Computed values

At the PET-OMat-S (machine-learned potential) level, MgNb2Si2 (P4/mbm) shows a cell volume V (10 atoms) of 162.1 Å³.

According to r²SCAN+rVV10, Cu2CdGeTe2S2 (C2, No. 5) has a cell volume V of 376.8 Å³ and a number of formula units Z of 2.

According to r2SCAN, Ca5Ga3 (I4/mcm, No. 140) has a cell volume V (Z = 4) of 932.5 Å³ and a volume per atom of 29.14 Å³.

According to PET-OMat-S (machine-learned potential), Co6ZnGaSn4 (P6/mmm, No. 191) has a cell volume V of 197.5 Å³ and a number of formula units Z of 1.